formula  space group  system  theory  remark  result  measured
CsAgNpCl6  #74  -  r2SCAN+U  -  occupation n_5p per Cs atom 6.0; band center ε_5p − E_VBM of occupied Cs states -7.32 eV; occupation n_4d per Ag atom 9.9; band center ε_4d − E_VBM of occupied Ag states -1.76 eV; occupation n_6d per Np atom 2.1; occupation n_5f per Np atom 3.8  -
diamond (carbon)  -  -  PBE0  -  bulk modulus 471 GPa  bulk modulus 442 GPa (diamond)
TaNi7P2  #139  -  DFT (r2SCAN)  -  real part of the dielectric function at 633 nm -4.6; ε2 at 633 nm 24  -
MnInAlTe4  #82  -  r2SCAN+rVV10  -  θCW -45 K  -
CSi3  #156  -  DFT-PBEsol  -  calculated band gap 0.00 eV  -
YAgTe2  #156  -  r2SCAN+rVV10 shifted to the HSE06 gap  -  long-wavelength index of refraction 2.89; ε∞ 8.37; n(589 nm) 3.42; birefringence Δn at long wavelengths 0.042; optical birefringence at 589 nm 0.054; absorption threshold for vertical transitions at α = 1 μm⁻¹ 2.43 eV  -
FeRhSe4  P21/c  -  DFT (r2SCAN)  -  occupation n_3d per Fe atom 6.6; mean energy of the filled iron 3d states measured from the Fermi level -2.75 eV; occupation n_4d per Rh atom 8.0; mean energy of the filled rhodium 4d states measured from the Fermi level -3.35 eV; occupation n_4p per Se atom 4.3; mean energy of the filled selenium 4p states measured from the Fermi level -4.53 eV  -
Ge0.75Pb0.25Se  Pnma  random alloy  hybrid DFT (HSE06)  -  calculated band gap 1.45 eV  -
C6H4BrNO  #4  -  GAM  -  calculated Eg^dir 0.713 eV  -
Nb2CuSi2  #127  -  DFT (r2SCAN)  -  ΔHf -0.40 eV per atom  -
NaLaCoWO6  P21  -  r2SCAN+U and HSE06  signs depend on the cell's orientation  e14 coefficient -0.10 C/m2; e16 coefficient -0.08 C/m2; e21 coefficient -0.14 C/m2; e22 coefficient -0.68 C/m2; e23 coefficient -0.66 C/m2; e25 coefficient 0.11 C/m2  -
ZrTiGe  #139  (001) facet, 22.3 Å thin film  HISS  doubtful: it includes the strain energy of another functional's geometry  surface formation energy 1.75 J m⁻²  -
β-cristobalite silicon(IV) oxide  #122  applied [110]–[001] shear of +1.2%  DFT (r2SCAN)  -  lowest optical-branch frequency at the BZ center (negative for an imaginary mode) 138.1 cm-1; average κL at 300 K 11.24 W/m·K; basal-plane (⊥ c) lattice thermal conductivity at T = 300 K 11.60 W/m·K; lattice thermal conductivity in the c direction at 300 K 10.54 W/m·K; mean phonon thermal conductivity κph at 300 K, excluding phonon-isotope scattering 11.26 W/m·K  unstrained SiO2 (amorphous, vitreous silica): thermal conductivity 1.4 W/(m K) (298 K); unstrained SiO2 (low quartz, P3121): thermal conductivity 10 W/(m K) (single crystal, along c, 298 K); unstrained SiO2 (α-quartz, P3121): thermal conductivity 6.23 W/(m K) (single crystal, in the basal plane, 323 K)
rhombohedral perovskite barium cerium oxide  -  -  DFT (r2SCAN)  -  ab-plane hole mass 1.8 m_e; effective hole mass along the crystallographic c axis 1.5 m_e  -
La2NiPd4Ga3  #115  -  DFT (r2SCAN)  -  mass per unit volume 8.46 g/cm3  -
Sb2Te3(0001) [R-3m]/Mg2Sn(111) [Fm-3m] junction  -  -  r2SCAN+rVV10 with HSE06 band edges  -  hole barrier from the film into the substrate -0.782 eV; electron barrier from the substrate into the film -0.612 eV  -
Pb4EuSb3O13  #8  -  DFT (r2SCAN)  -  minimum Sb–O interatomic distance 1.94 Å; minimum Eu–O interatomic distance 2.27 Å; minimum Pb–O interatomic distance 2.29 Å  -
Zr2Co2In  #127  -  r2SCAN+DMFT at 600 K with a fixed double counting, paramagnetic  -  energy gap from paramagnetic DMFT 0.0 eV; mass renormalisation factor within DMFT 1.35; Sommerfeld parameter γ per f.u. in dynamical mean-field theory (DMFT) 16.0 mJ/(mol K²); largest DMFT instantaneous local moment m_inst along the spin quantisation axis 1.43 μB; largest dynamically screened local magnetic moment along a single axis in the paramagnetic phase (DMFT) 0.30 μB  -
Sr2CdReO6  #12  -  DFT (r2SCAN)  -  magnitude of the spin contribution to the rhenium magnetic moment in the presence of SOC 0.39 μB  -
Sc2Te3(001) [Fddd] with a Co2MnSn(110) [Fm-3m] overlayer  -  -  r2SCAN+rVV10  this method failed a lab check: work of separation  ideal work of separation 1.81 J m⁻²  -
NH4MnCl3  #14  -  r2SCAN+U+rVV10  -  300 K effective density of valence-band states NV 2.4e+20 per cm³; E(VB) − E(VB−1) in the spin channel of the valence-band maximum 0.00 eV; absolute energy difference between the majority- and minority-spin VBMs 0.07 eV  -
Sc3AlSe6  #36  -  DFT (r2SCAN)  -  electron density-of-states effective mass 1.9 m_e; conduction band effective density of states Nc at 300 K 6.8e+19 per cm³; energy of the next conduction band above the lowest one 0.00 eV; hole effective mass mh* 0.67 m_e; DOS effective mass m*_DOS (holes) 1.1 m_e; 300 K effective density of valence-band states NV 3.1e+19 per cm³  -
ordered PbHf0.25Ti0.75O3  #107  -  hybrid DFT (HSE06)  -  calculated Eg (with SOC) 3.25 eV; mass per unit volume 8.19 g/cm3; energy above the lowest-energy combination of other phases 23 meV per atom  -
Hf2Cr2C3  #12  -  DFT (r2SCAN)  -  highest magnetic moment on any atom 1.23 μB; volume magnetization μ0M 0.00 T; abs(P(EF)) 0.00 %; E(lowest non-FM order) − E(FM) -30 meV per magnetic atom  -